{"formula": "80.4HfO2·13.8TiO2·5.8Al2O3 glass", "xc": "r2SCAN+rVV10", "remark": "a learned potential made the glass; this method failed its lab check; its conductivities tend to be low", "κAF(600 K) [W m-1 K-1]": 1.04}
{"formula": "64.9HfO2·13.5Y2O3·11.5Al2O3·10.1La2O3 glass", "xc": "r2SCAN+rVV10", "remark": "a learned potential made the glass; this method failed its lab check; its conductivities tend to be low", "κAF(600 K) [W m-1 K-1]": 0.950}
{"formula": "89.5SiO2·6.6Al2O3·3.9B2O3 glass", "xc": "r2SCAN+rVV10", "remark": "a learned potential made the glass; the cells have voids; this method failed its lab check; its conductivities tend to be low", "κAF(600 K) [W m-1 K-1]": 1.08}
{"formula": "65.3Al2O3·34.7TiO2 glass", "xc": "r2SCAN+rVV10", "remark": "a learned potential made the glass; this method failed its lab check; its conductivities tend to be low", "κAF(600 K) [W m-1 K-1]": 1.79}
{"formula": "46.2TiO2·20Nb2O5·18.5Ta2O5·15.4Bi2O3 glass", "xc": "r2SCAN+rVV10", "remark": "a learned potential made the glass; this method failed its lab check; its conductivities tend to be low", "κAF(600 K) [W m-1 K-1]": 0.839}